Computed values

Compound	Space group	System	Theory	Remark	Result
tetragonal PrSF(001) covered by cubic ScAl₃(100)	-	-	r2SCAN+rVV10	-	d_min (film–substrate) 2.51 Å; interface dipole (ID) -1.22 eV
Ti5Te4	I4/m	-	r2SCAN	-	bulk modulus B 40 GPa
Sc₂Mg₂PtCuZn₂	P-4m2	-	r2SCAN	-	Fermi-level density of states g(E_F) in the presence of SOC 0.52 per eV per atom; binding energy per atom relative to free atoms (SOC included) 3.43 eV atom⁻¹
Sc₃CoAl	C2/m	-	r2SCAN	-	E_form -0.3 eV atom⁻¹
V2Ni9Sn	P4/mmm	-	r2SCAN	-	intensity reflection coefficient at 450 nm 66 %; intensity reflection coefficient at 550 nm 66 %; intensity reflection coefficient at 633 nm 69 %; intensity reflection coefficient at 650 nm 69 %
HoGaBr₆	P2/c	no spin	r2SCAN+rVV10	4f levels left out	computed smallest direct band-gap energy E_g,dir 3.13 eV
MgAs4	P41212	-	r2SCAN	-	Frohlich constant for electrons 0.531; conduction-band polaron binding energy 13 meV; electron polaron mass 1.3 m₀; Fröhlich coupling constant α for holes 0.486; binding energy of the hole polaron 12 meV; hole effective mass including the polaron correction 1.1 m₀
Ba₂CoSbO₆	Fm-3m	-	PBEsol+DMFT	not the ground state	largest lasting magnetic moment of any d shell in the paramagnetic regime 3.736 Bohr magnetons; max. instantaneous d moment 3.768 Bohr magnetons
BaAgCu₂Cl₆	P-1	-	r2SCAN+U+rVV10	-	mean atomic volume 26 Å^3/atom
Nb₂WReS₈	Amm2	-	r2SCAN+rVV10	-	average DOS within approximately ±0.4 eV of the Fermi level 0.330 states/eV per atom; energy relative to the Pmm2 ordering with 0% unlike pairs -64.85 meV/atom
Hf2MnPt	P4/mmm	-	r2SCAN	-	Fermi-level density of states g(E_F) in the presence of SOC 0.40 per eV per atom; binding energy per atom relative to free atoms (SOC included) 5.71 eV atom⁻¹
In₃Al₂P₃Sb₂	R3m	-	PET-OMat-S (machine-learned potential)	-	bulk modulus B 52 GPa